compound & symmetry & theory & result \\
\hline
hexagonal Hf$_{3}$Ta$_{2}$WN$_{6}$ & P$\bar{6}$ & PBE & volume of the conventional unit cell (Z = 1) 142.9 Å³ \\
rhombohedral HfInSe$_{2}$ & R$\bar{3}$m & SevenNet-l3i5 (machine-learned potential) & cell volume V (hexagonal axes) 328.4 Å³; number of atoms in the cell 12 \\
trigonal La$_{3}$Sc$_{2}$GaTe$_{9}$ & P31m & PBE+D3(BJ) & volume of the conventional unit cell (Z = 1) 553.6 Å³ \\
cubic ScFeRhGe & F$\bar{4}$3m & r2SCAN & unit cell volume (Z = 4) 232.3 Å³ \\
rhombohedral Cr$_{2}$Se$_{3}$ & - & PBE & unit cell volume (hexagonal axes, Z = 6) 614.1 Å³ \\
LiCu3ZrS4 & P-43m & PBE & conventional cell volume (9 atoms) 178.8 Å³; volume per atom 19.87 Å³ \\
trigonal CsPbAlCl$_{6}$ & P312 & MACE-MPA-0+D3(BJ) (machine-learned potential) & conventional cell volume 307.9 Å³; number of atoms in the cell 9 \\
NbIr2Fe & Cmcm & PBEsol & volume of the conventional unit cell (Z = 4) 220.4 Å³ \\
monoclinic PbHgSn$_{2}$Se$_{4}$ & C2/m & PBEsol & volume of the conventional unit cell 415.1 Å³; number of formula units Z 2; volume per atom 25.94 Å³ \\
tetragonal LaRhP & I4$_{1}$md & HSE12s & unit cell volume (Z = 4) 242.8 Å³ \\
orthorhombic MgAgGa & Pnma & r2SCAN & unit cell volume (Z = 4) 215.4 Å³; volume per atom 17.95 Å³ \\
monoclinic TlBiO$_{2}$ & P2$_{1}$/m & r²SCAN+rVV10 & volume of the conventional unit cell (8 atoms) 160.2 Å³ \\